First-principles data

At the r²SCAN+rVV10 level, CsNaSn₂Sb₂ in No. 160 shows a formation enthalpy of -0.38 eV/atom.

At the DFT-LDA level, NaAlHf₂O₆ in No. 146 shows a formation enthalpy of -3.49 eV/atom.

According to r²SCAN, Nb₅Fe in No. 123 has a formation enthalpy of 0.03 eV/atom.

According to r²SCAN+U, Cu₃ZnNi₄O₁₂ in No. 204 has a formation enthalpy of -0.82 eV/atom.

At the r²SCAN level, ScMgAu2Ga2 in P-3m1 shows a formation enthalpy of -0.62 eV/atom.

At the r²SCAN level, La₁₂InSn₃ in No. 123 shows a formation enthalpy of -0.52 eV/atom.

At the HSE06+D3(BJ) level, AuC₂N₃ in No. 63 (remark: doubtful: it includes the strain energy of another functional's geometry) shows a formation enthalpy of 0.49 eV/atom.

At the r²SCAN level, Cs₇Au₄At in No. 8 shows a formation enthalpy of -0.46 eV/atom.